Simulation summary

When Al6N5As (Cm) is calculated with GGA-PBE, the cell volume V is 296.0 Å³ and the number of formula units Z is 2.

When Sr4Sb2O (I4mm) is calculated with GGA-PBEsol, the cell volume V is 416.0 Å³, the number of formula units Z is 2 and the volume per atom is 29.72 Å³.

When PtGeSb2TeSe4 (Cm) is calculated with r2SCAN meta-GGA, the cell volume V (18 atoms) is 468.7 Å³.

We ran GGA-PBEsol on BaCaTaNbO6 (F-43m) and found that its cell volume V is 524.8 Å³ and its number of formula units Z is 4.

We ran r2SCAN+rVV10 on C10H14Cl2N4OZn (P-1) and found that its cell volume V (Z = 2) is 660.5 Å³.

We ran GGA-PBE on MgCl2 (P42/mnm) and found that its cell volume V (Z = 2) is 134.7 Å³.

We ran GGA-PBE on SrGeTeSe6 (P312) and found that its cell volume V (9 atoms) is 268.6 Å³.

We ran r2SCAN+U on CsNpPuCl6 (P-31c) and found that its cell volume V (Z = 2) is 706.9 Å³ and its volume per atom is 39.27 Å³.

When La2Au3InAl4 (P-4m2) is calculated with r2SCAN meta-GGA, the cell volume V (10 atoms) is 213.3 Å³ and the volume per atom is 21.33 Å³.

We ran r2SCAN meta-GGA on cubic lead hafnate (Pm-3m) and found that its cell volume V (5 atoms) is 69.86 Å³.

When ScTaO4 (scandium tantalate) (P21/c) is calculated with HSE06 hybrid DFT, the cell volume V is 142.0 Å³, the number of atoms in the cell is 12 and the volume per atom is 11.84 Å³.

We ran r2SCAN meta-GGA on NaCaGd2AlTiO8 (P-421m) and found that its cell volume V is 675.4 Å³ and its number of formula units Z is 4.